Calculations on Fr2KTlBr6 (Fm-3m) with r2SCAN+rVV10 yield an energy above hull of 21 meV/atom, a density of 4.99 g/cm³ and a formation energy with spin-orbit coupling of -1.453 eV/atom.
Calculations on NaLuTe$_{2}$ (R-3m) with GGA-PBEsol yield a static permittivity of 16.
Calculations on TiRhGe (Ima2) with r²SCAN yield an electrons per atom (filled shells, Ti 3d) of 2.9, a band centre from the Fermi level (filled shells, Ti 3d) of -2.19 eV, an electrons per atom (filled shells, Rh 4d) of 8.3, a band centre from the Fermi level (filled shells, Rh 4d) of -3.25 eV, an electrons per atom (filled shells, Ge 4s) of 1.4 and a band centre from the Fermi level (filled shells, Ge 4s) of -9.80 eV.
Calculations on Zn$_{4}$CO (P1) with r²SCAN yield a volume of 14 Å³/atom.